Calculated properties

With r²SCAN+U, we obtain for FeCu2Rb3Cl9 (P-3m1, No. 164) a computed Eg of 0.00 eV.

Calculations on Bi2AuPd5 (Pmma, No. 51) with r2SCAN yield an unscreened plasma frequency of 4.42 eV, an rms electron group velocity at EF of 5.98 ×10⁵ m/s, a λ × ρ0 of 15.8 ×10⁻¹⁶ Ω m², a smallest principal plasma frequency of 3.45 eV, a maximum plasma frequency of 5.10 eV and a ρλ product along the best axis of 11.9 ×10⁻¹⁶ Ω m².

Calculations on YBa2S3 (C2/m, No. 12) with r²SCAN+rVV10 yield a wavelength of the dip in R(λ) of 670 nm and a reflectivity at the dip wavelength of 1 %.

Calculations on SrBa3Si8O8N8 (P1, No. 1) with HSE06 yield a computed Eg of 5.33 eV.